DFT results

Q: What does rVV10 give for C8H4As2 (No. 14)?
A: The unit cell volume is 418.0 Å³ and the number of formula units Z is 2.

Q: What does r2SCAN give for Ca1 Cu1 Pd1 (No. 62)?
A: The unit cell volume is 228.0 Å³, the number of formula units Z is 4 and the volume per atom is 19.00 Å³.

Q: What does r2SCAN give for BaY2ThO6 (P-3m1)?
A: The unit cell volume is 154.1 Å³ and the number of atoms in the cell is 10.

Q: What does PBEsol give for As1 Ga2 In1 N1 P1 (No. 1)?
A: The volume of the unit cell (12 atoms) is 227.6 Å³ and the volume per atom is 18.97 Å³.

Q: What does rVV10 give for VSnTe4 (P2/m) (remark: not the ground state)?
A: The conventional cell volume is 181.0 Å³, the number of formula units Z is 1 and the volume per atom is 30.16 Å³.

Q: What does r2SCAN+rVV10 give for KAg2Te2 (P21/m)?
A: The unit cell volume (Z = 2) is 278.4 Å³.

Task: estimate the SCAN result for neodymium zirconium oxide (No. 227).
Answer: unit-cell volume (Z = 8) 1221 Å³

Task: estimate the r2SCAN+rVV10 result for Ag1 Sr2 Zn7 (No. 115).
Answer: cell volume (Z = 1) 201.1 Å³

Q: What does PET-OMAD-S (machine-learned potential) give for Cu3 Pt1 (No. 166)?
A: The volume of the conventional unit cell (hexagonal axes) is 150.4 Å³ and the number of formula units Z is 3.

Q: What does PET-MAD-S 1.6 (machine-learned potential) give for C1 Ge7 (No. 38)?
A: The volume of the conventional unit cell is 335.5 Å³ and the number of formula units Z is 2.

Q: What does r2SCAN give for La4 O5 (No. 166)?
A: The unit cell volume (hexagonal axes, Z = 12) is 2019 Å³.

Q: What does EAM (force field) give for Ag8Al (I4/mmm)?
A: The unit cell volume is 305.8 Å³, the number of formula units Z is 2 and the volume per atom is 16.99 Å³.

Q: What does r2SCAN give for SrZrO3 (P4mm)?
A: The unit cell volume (Z = 1) is 71.65 Å³.

Q: What does r2SCAN give for barium fluorogermanate (No. 166)?
A: The unit cell volume (hexagonal axes, Z = 3) is 332.6 Å³.

Q: What does r2SCAN+SOC give for La2AsSe (I41/amd)?
A: The conventional cell volume (16 atoms) is 465.6 Å³.

Q: What does r2SCAN give for I1 In1 O6 Ra1 (No. 149)?
A: The volume of the unit cell is 151.3 Å³ and the number of formula units Z is 1.

Q: What does PET-OMAD-S (machine-learned potential) give for Al1 Ga2 N4 Y1 (No. 82)?
A: The volume of the unit cell is 200.7 Å³ and the number of atoms in the cell is 16.

Q: What does rev-vdW-DF2 give for Cl4 K1 O1 Ru1 (No. 12) (remark: doubtful: it relaxed to a cell whose proportions differ from the given one's by over 8%)?
A: The unit cell volume is 303.1 Å³ and the number of atoms in the cell is 14.

Q: What does r2SCAN give for Mg2 S1 Te1 (No. 156)?
A: The unit-cell volume is 111.0 Å³ and the number of formula units Z is 1.

Task: estimate the PBE+D3(BJ) result for titanium disulphide (No. 164).
Answer: unit cell volume 53.77 Å³ and number of atoms in the cell 3

Task: estimate the PBEsol result for Mo6PtNi (P4/mmm).
Answer: volume of the unit cell (8 atoms) 116.5 Å³ and volume per atom 14.56 Å³

Task: estimate the r2SCAN result for Na4SiO4 (P-1).
Answer: unit-cell volume (Z = 2) 227.2 Å³

Task: estimate the r2SCAN result for Be3 Ni1 Ti2 (No. 166).
Answer: conventional cell volume (hexagonal axes) 203.4 Å³ and number of formula units Z 3

Task: estimate the r2SCAN+U result for B1 Co7 Cs16 Li16 O32 (No. 1).
Answer: volume of the unit cell (Z = 1) 1177 Å³

Task: estimate the HSE06 result for RbKH2I4 (I4).
Answer: volume of the unit cell (48 atoms) 1816 Å³

Task: estimate the vdW-DF-cx result for indium(II) telluride (No. 160).
Answer: unit cell volume (hexagonal axes, 12 atoms) 430.0 Å³

Task: estimate the LDA result for metallic silver.
Answer: volume of the unit cell (4 atoms) 64.24 Å³

Q: What does PET-OMat-S (machine-learned potential) give for 2H-carborundum (No. 186)?
A: The unit cell volume is 42.01 Å³, the number of formula units Z is 2 and the volume per atom is 10.50 Å³.

Q: What does r2SCAN+rVV10 give for K3 Pa1 S6 Sr2 (No. 12)?
A: The cell volume V is 669.8 Å³, the number of atoms in the cell is 24 and the volume per atom is 27.91 Å³.

Task: estimate the HSE06+D3(BJ) result for Mo2 S1 Se7 W2 (No. 8).
Answer: unit cell volume 446.6 Å³ and number of formula units Z 2

Task: estimate the r2SCAN+D3(BJ) result for elemental selenium (No. 12).
Answer: cell volume V 109.1 Å³ and number of atoms in the cell 4

Q: What does PBEsol give for Cd1 Hg4 Se1 Te4 (No. 160)?
A: The volume of the conventional unit cell (hexagonal axes) is 998.5 Å³ and the number of formula units Z is 3.